PBEsol run on tetragonal Ag5Ti2 in I4/mmm, (1 1 0) face, d_slab = 10.2 Å finished: computed band gap = 0.0 eV